Simulation summary

atokite (Pd3Sn) by PBEsol+DMFT => electronic specific-heat coefficient γ 1.528 mJ/(mol K²)
yttrium iron boride YFeB (space group No. 129), (101) facet, film 12.7 angstroms in thickness by PBEsol+DMFT => electronic specific-heat coefficient γ 11.322 mJ/(mol K²)